We ran r2SCAN+rVV10 on KGeSb [No. 166] and found that its formation enthalpy is -0.3 eV atom⁻¹. We ran r2SCAN on the (10-10) surface of LaPdSn [P-62m] (ending in La over Pd) and found that its outward relaxation of surface La atoms relative to the slab center is -0.18 Å. We ran r2SCAN+rVV10 on K₂PtSb₂ [No. 65] and found that its mass density is 5.37 g cm⁻³, its formation energy ΔEcp relative to the most competing phases is 116 meV/atom, its cohesive energy per atom is 3.14 eV atom⁻¹ and its D(EF) is 0.47 per eV per atom. We ran r2SCAN on Mg₈Cu₈GaSn₇ [No. 216] and found that its minimum plasma energy over polarizations is 6.18 eV, its Ep,mid/Ep,max of the three principal plasma energies is 1, its flat-surface absorptance averaged over the solar spectrum is 29 %, its visible light transmission (VLT) at 10 nm film thickness is 72 %, its plasmonic quality factor −ε1/ε2 at 633 nm is 2.27 and its R at 633 nm is 73 %. When CrVO₃ [No. 1] is calculated with HSE06, the largest magnitude of the magnetisation integrated over one Cr-centred atomic sphere is 2.45 μB and the largest magnitude of the magnetisation integrated over one V-centred atomic sphere is 1.50 μB. When V₂Te₂O₇F₂ [No. 2] is calculated with r2SCAN+U+rVV10 (remark: the magnetic order is undecided), the largest atomic magnetic moment is 0.72 μB, the saturation magnetisation μ_0M_s is 0.14 T and the energy advantage of parallel spin alignment over the best alternative arrangement is 0.0 meV per magnetic atom. When Zr₅Sb₄ [No. 193] is calculated with r2SCAN (remark: without LO-TO splitting), the highest phonon wavenumber at q = 0 (without LO–TO splitting) is 252 1/cm. We ran r2SCAN on YCuAu₂ [No. 139] and found that its resistivity–mean free path product in the basal plane is 9.681 10⁻¹⁶ Ω m² and its ρλ along the c-axis is 9.785 10⁻¹⁶ Ω m². When free holes in n = 3 Ruddlesden–Popper Sr₄Ti₃O₁₀ is calculated with HSE06 with spin–orbit coupling, the peak τ-scaled power factor σS²/τ at 300 K is 19 ×10¹⁰ W/(m K² s), the peak τ-scaled power factor σS²/τ at 600 K is 35 ×10¹⁰ W/(m K² s) and the peak τ-scaled power factor σS²/τ at 900 K is 47 ×10¹⁰ W/(m K² s). We ran PET-MAD-S 1.6 (machine-learned potential) on K2PbHgCl6 [R3] and found that its Hill shear modulus is 6.64 GPa, its E_VRH is 18.40 GPa, its elastic tensor component C11 is 39.79 GPa, its elastic tensor component C12 is 27.00 GPa, its elastic tensor component C13 is 20.74 GPa and its elastic tensor component C33 is 29.93 GPa. When CsKMg2Sb2 [P4mm] is calculated with PET-OMat-S+D3(BJ) (machine-learned potential), the lowest optical-branch frequency at the BZ center (negative for an imaginary mode) is 61.24 1/cm. We ran r2SCAN+rVV10 on hexagonal ZnO(10-10) on cubic NaF(100) and found that its work of separation (WoS) is 0.60 J m-2, its minimum distance across the interface d_min is 2.12 Å and its interfacial dipole is 1.74 eV. We ran r2SCAN+rVV10 with HSE06 band edges on an orthorhombic Ta₃N₅(001)/rhombohedral RbTmO₂(10-14) stack (remark: 4f levels left out) and found that its barrier height for holes going from the film to the substrate is 2.11 eV and its barrier height for electrons going from the substrate to the film is -0.78 eV. We ran r2SCAN on HfZrMoCu [No. 216] (same cell size and shape as HfZrMoIr) and found that its lowest optical-branch frequency at the BZ center (negative for an imaginary mode) is 149.9 1/cm, its electron-phonon mass enhancement parameter λ is 0.364 and its electron mean free path λ (300 K) is 5.915 nm. We ran r2SCAN with spin–orbit coupling on BaGaThN₃ [No. 11] and found that its band gap Eg including spin-orbit coupling (r2SCAN) is 1.37 eV. We ran r2SCAN+rVV10 on Ag2CdGeTe2Se2 [Fmm2] and found that its interband part of Im ε(ω) at a photon energy of 3 eV is 5.5 and its interband part of Im ε(ω) at a photon energy of 5 eV is 7.5. We ran r2SCAN on a (100) slab of Y₂Pd₂In (roughly 8 Å in thickness, outermost Pd sites occupied by Pt) and found that its density of states N(E) averaged over approximately EF ± 0.2 eV is 0.629 states/eV per atom. When FeCoGaGe [No. 216] is calculated with r2SCAN, the largest sphere-integrated spin magnetisation is 1.73 μB. When RbGeTe₃ [No. 2] is calculated with r2SCAN+rVV10, the unsigned quadrupole coupling constant (QCC) of Ge is 25.9 MHz and the highest nuclear quadrupole resonance frequency of germanium is 4.16 MHz. We ran r2SCAN+U on K4CrO4 [P-1] and found that its energy above hull (E_hull) is 0.0 meV/atom and its mass density is 2.74 g cm⁻³. When La₂CuAlS₅ [No. 36] is calculated with r2SCAN (remark: signs depend on the cell's orientation), the piezoelectric matrix element d15 (strain-charge form) is 0.3 pC/N, the piezoelectric matrix element d24 (strain-charge form) is 10.1 pC/N, the piezoelectric matrix element d31 (strain-charge form) is -5.8 pC/N, the piezoelectric matrix element d32 (strain-charge form) is -3.7 pC/N and the piezoelectric matrix element d33 (strain-charge form) is 9.6 pC/N. When SrErAu2Ga2 [P-3m1] is calculated with r2SCAN, the formation enthalpy is -0.8 eV atom⁻¹. We ran r2SCAN on CaZrIr4Si4 [P4/mmm] and found that its volume-normalized absorption cross section of a small nanosphere in water (400–700 nm) is 16 μm²/μm³ and its volume-normalized absorption cross section of a small nanosphere in water (700–1350 nm) is 5.7 μm²/μm³. When the Mg0.6875Hg0.3125S–Al0.375In0.625P heterointerface, (110) orientation, at the in-plane lattice constant of Mg0.6875Hg0.3125S is calculated with HSE06 with spin–orbit coupling (remark: this method failed a lab check: barrier for electrons), the barrier height for electrons going from the first layer to the second layer is 0.676 eV. We ran r2SCAN+U on Sr₂InMoO₆ [No. 14] and found that its Mo local moment is 0.53 μB. We ran rVV10 on NbSn2PtSe8 [P2/m] (on the lattice of NbSn2PtS8) (remark: without LO-TO splitting) and found that its highest phonon wavenumber at q = 0 (without LO–TO splitting) is 231 1/cm. We ran r2SCAN on SrMg₂Ag₃ [No. 191] and found that its n(Ag 4d) per atom summed over filled states is 9.9 and its occupied Ag 4d band center relative to the Fermi level is -5.06 eV. When C₆H₁₂MnN₈O₂ [No. 15] is calculated with HSE06, the high-frequency dielectric constant is 2.77, the refractive index is 1.67, the optical birefringence is 0.332, the reflectivity below the band gap is 0.062 and the electronic part of the polarisability (αel) is 24.3 Å³ per formula unit. We ran r2SCAN on YCoRhGe₂ [No. 119] and found that its shear modulus is 58.4 GPa, its Young's modulus of elasticity is 152 GPa, its negative ratio of transverse to axial strain is 0.30, its mass density is 7.82 g cm⁻³, its bulk modulus B is 127 GPa and its elastic anisotropy (universal index) is 0.17. When Sn₇Ge₄Si [No. 156] (+2.4% biaxial strain parallel to (0001)) is calculated with r2SCAN+rVV10, the density of states N(E) averaged over approximately EF ± 0.4 eV is 0.101 states/eV per atom. When Mg₃Pd₃In [No. 166] is calculated with r2SCAN+SOC, the density of states N(E) averaged over approximately EF ± 0.2 eV is 0.350 states/eV per atom. When holes in AgBSe2 [C2/c] is calculated with HSE06 with spin–orbit coupling, the thermopower at 900 K for a doping level of 1e+18 cm⁻³ is 667 μV/K, the thermopower at 900 K for a doping level of 1e+19 cm⁻³ is 469 μV/K, the thermopower at 900 K for a doping level of 1e+20 cm⁻³ is 273 μV/K and the thermopower at 900 K for a doping level of 1e+21 cm⁻³ is 98 μV/K.